Within r2SCAN, ScPdSn (P-62c) is found to have a cell volume of 349.4 Å³, a number of formula units Z of 6 and a volume per atom of 19.41 Å³.